MgSnP2 in I-42d by PBEsol, with HSE06's band energies -> acoustic-phonon share of the inverse hole mobility 1/μ_h (nearest 5%) 15 %, hole transport lifetime τ_tr 51 fs, hole mobility μ_h along the tetragonal, trigonal or hexagonal c axis 160 cm² V⁻¹ s⁻¹, hole mobility μ_h along the most favorable axis, calculated with full matrix elements 160 cm² V⁻¹ s⁻¹, p-type Seebeck coefficient magnitude predicted by that model for 10¹⁸ carriers/cm³ 420 μV/K, hole density-of-states effective mass (HSE06 bands) 0.67 m_e
1T-germanium diiodide by PBEsol, with HSE06's band energies -> acoustic-phonon share of the inverse hole mobility 1/μ_h (nearest 5%) 15 %, hole transport lifetime τ_tr 6 fs, hole mobility μ_h along the tetragonal, trigonal or hexagonal c axis 13 cm² V⁻¹ s⁻¹, hole mobility μ_h along the most favorable axis, calculated with full matrix elements 13 cm² V⁻¹ s⁻¹, p-type Seebeck coefficient magnitude predicted by that model for 10¹⁸ carriers/cm³ 560 μV/K, hole density-of-states effective mass (HSE06 bands) 1.45 m_e
SiS2 in P42/nmc by PBEsol, with HSE06's band energies -> acoustic-phonon share of the inverse hole mobility 1/μ_h (nearest 5%) 5 %, hole transport lifetime τ_tr 9 fs, hole mobility μ_h along the tetragonal, trigonal or hexagonal c axis 0.0 cm² V⁻¹ s⁻¹, hole mobility μ_h along the most favorable axis, calculated with full matrix elements 25 cm² V⁻¹ s⁻¹, p-type Seebeck coefficient magnitude predicted by that model for 10¹⁸ carriers/cm³ 630 μV/K, hole density-of-states effective mass (HSE06 bands) 5.71 m_e